Calculated properties

Y5Zn2Sb [I4/mcm], 121Sb Mössbauer spectrum by r²SCAN -> isomer shift (IS) at the Sb site relative to InSb 1.73 mm/s, electric quadrupole interaction parameter eQV_zz for antimony 2.75 mm/s, electric field gradient (EFG) V_zz at antimony nuclei -6.28 ×10²¹ V/m², antimony electric field gradient (EFG) asymmetry parameter 0.00